Task: estimate the r2SCAN+U result for Mg3O4V (#221).
Answer: electron effective mass 0.38 electron masses